[r2SCAN+rVV10] B4 MgSe: constant-volume specific heat capacity at 298 K = 0.443 J/g·K
[r2SCAN+rVV10] AlAsO₃ in R3̄, #148: As–O nearest-neighbor distance = 1.81 Å, Al–O nearest-neighbor distance = 1.88 Å
[DFT-r2SCAN] Al₉Ga₂Zr₄Si in Pmmm, #47: V/N = 17.0 Å3/atom
[DFT-r2SCAN] Sr2ScGaO5 in Ima2: ΔE(VB1–VB2) = 0.04 eV
[HSE06+SOC] AgInGa4Te8 in C2, holes: Seebeck coefficient (1e+18 cm⁻³ doping, 300 K) = 388 μV K⁻¹, Seebeck coefficient (1e+19 cm⁻³ doping, 300 K) = 216 μV K⁻¹, Seebeck coefficient (1e+20 cm⁻³ doping, 300 K) = 115 μV K⁻¹, Seebeck coefficient (1e+21 cm⁻³ doping, 300 K) = 36 μV K⁻¹
[DFT-r2SCAN] MgScB in R3̄m, #166: Mg NQCC (absolute value) = 3.44 MHz, highest NQR transition frequency for Mg = 1.03 MHz, zz component of the B electric-field-gradient tensor in its principal axis system = 0.19 ×10²¹ V/m², boron electric field gradient (EFG) asymmetry parameter = 0.00, B NQCC (absolute value) = 0.188 MHz, highest NQR transition frequency for B = 0.094 MHz
[DFT-r2SCAN] K2NiF4-type SnBa₂O₄: hull distance = 0.0 meV/atom, atomization energy per atom = 5.28 eV atom⁻¹, density ρ = 6.60 g/cm3, ΔHf (incl. SOC) = -2.609 eV atom⁻¹; vs observed: SnBa2O4 (I4/mmm): density = 6.4 g/cm³ (nanostructure, experimental, nanocrystalline powder, hydrostatic in toluene)
[DFT-r2SCAN] Hf3In in Pm-3m: SC gap = 0.023 meV, superconducting London penetration depth = 64 nm, superconducting coherence length = 2500 nm, electronic heat capacity coefficient renormalised by electron-phonon coupling = 9.2 mJ/(K² mol of formula units), sum of the spin-up and spin-down DOS at the Fermi energy = 0.71 per eV per atom, unscreened plasma energy ħω_pl = 3.6 eV
[r2SCAN+rVV10] C₁₀H₁₀CoN₄O₄ in P2₁/c, #14: bulk elastic modulus = 36 GPa
[DFT-r2SCAN] Ti2TaAl9 in C2/m: formation energy per atom = -0.42 eV atom⁻¹
[BEEF-vdW] Cs2SbF5 in Cmcm: calculated band-gap energy = 5.04 eV
[DFT-r2SCAN] FeNaO₃ in R3̄c, #167 (remark: not the ground state; doubtful: the gap is so narrow that the bands may be inverted): orientationally averaged effective hole mass (harmonic average) = 5.086 m₀
[DFT-HSE06] CoP₂O₇ in P1̄, #2: calculated Eg (direct) = 2.29 eV
[DFT-HSE06] TaZr₂Si₂ in P4/mbm, #127: calculated band-gap energy = 0.00 eV
[DFT-PBEsol] NbB in P21/m: mean density of states in a window of roughly ±0.4 eV centred on EF = 0.244 states/eV per atom
[DFT-r2SCAN] ZrMgN₂ in R3̄m, #166: static dielectric constant ε0 = 49.3